Simulation summary

DFT (r2SCAN) gives SrPd₉Pt₃ (space group #12) an ε2 at 3 eV excluding the intraband (Drude) term of 11 and an ε2 at 5 eV excluding the intraband (Drude) term of 5.3. r2SCAN with HSE06 band edges predicts that the S_F defect in sellaite (magnesium fluoride) (remark: further charges may be stable) has a PL band width W(300 K) for hole capture by the -1 state of 0.86 eV. r2SCAN+rVV10 gives Ge₄Te₉ (space group #29) a calculated min. direct gap (incl. SOC) of 0.64 eV. PET-MAD-S 1.6 (machine-learned potential) gives the Heᵢ× defect in Ba₂Pt₄Ga₃Sn (space group #115) (30-atom cell, from the pure elements) an energy of formation of 1.57 eV.